We ran r2SCAN with HSE06 band edges on GaSc on amorphous HfO2 (remark: a learned potential made the glass; doubtful) and found that its hole barrier is 4.58 eV.